RbNaPdH2 (rubidium sodium palladium hydride) (Cmcm, orthorhombic) / DFT (r2SCAN) / unit cell volume (20 atoms): 384.6 Å³
Cs2HgS (cesium mercury sulfide) (Fm-3m, cubic) / DFT-PBEsol / unit cell volume (16 atoms): 567.3 Å³